r2SCAN+rVV10 with HSE06 band edges predicts that zinc-blende aluminum antimonide (110) on top of tetragonal Ca₄Sb₂O(001) has a valence offset (film less substrate) of 0.0670 eV and a conduction offset (film less substrate) of 0.257 eV.